* amorphous silicon strontium boron yttrium oxynitride (Sr/(Si+Sr+B+Y) = 0.23, B/(Si+Sr+B+Y) = 0.09, Y/(Si+Sr+B+Y) = 0.08, N/(N+O) = 0.35): r2SCAN+rVV10 (remark: a learned potential made the glass) avg. bond length 2.079 angstrom, ΔE_f -2.422 eV per atom